Simulation summary

Calculations on Zn16Hg7Mg8CaS32 [No. 111] with r2SCANh yield a formation energy of -1.0 eV/atom.
Calculations on BaP3 [No. 12] with DFT-r2SCAN yield a mean Bader basin volume (Ba) of 26.9 Å³ and a mean Bader basin volume (P) of 24.1 Å³.
With DFT-r2SCAN, we obtain for Ga2PtNiSr [No. 129] an electrons per atom (filled shells, Ni 3d) of 8.9, a band centre from the Fermi level (filled shells, Ni 3d) of -1.72 eV, an electrons per atom (filled shells, Pt 5d) of 9.1, a band centre from the Fermi level (filled shells, Pt 5d) of -3.54 eV, an electrons per atom (filled shells, Ga 4s) of 1.3 and a band centre from the Fermi level (filled shells, Ga 4s) of -6.61 eV.
With DFT-r2SCAN, we obtain for Al3Ni2Ca [No. 63] an interband ε2 (3 eV) of 14 and an interband ε2 (5 eV) of 6.9.